Compound & Space group & Functional & Result \\
\hline
Al$_2$HgTe$_4$ & P$\bar{4}$2m & DFT (LDA) & volume of the unit cell 214.4 Å³; number of formula units Z 1 \\
Zr$_3$C$_2$ & C2/m & DFT-PBEsol & unit cell volume 306.0 Å³; number of formula units Z 4; volume per atom 15.30 Å³ \\
InAgSeTe & I2$_1$2$_1$2$_1$ & DFT-HSE06 & conventional cell volume (16 atoms) 498.7 Å³; volume per atom 31.17 Å³ \\
Al$_5$CuNbTi & P4/mmm & DFT-PBEsol & volume of the unit cell (8 atoms) 122.6 Å³ \\
antiperovskite SnCa$_3$O & Pm$\bar{3}$m & rSCAN & unit cell volume 112.0 Å³; number of atoms in the cell 5 \\
lithium thioindate & Pna2$_1$ & r²SCAN+rVV10 & unit cell volume 360.6 Å³; number of formula units Z 4; volume per atom 22.54 Å³ \\
alpha-cristobalite germanium dioxide & - & MACE-MPA-0+D3(BJ) (machine-learned potential) & unit cell volume (Z = 4) 178.9 Å³ \\
cubic magnesium germanide & - & DFT-PBE & volume of the conventional unit cell (12 atoms) 264.2 Å³ \\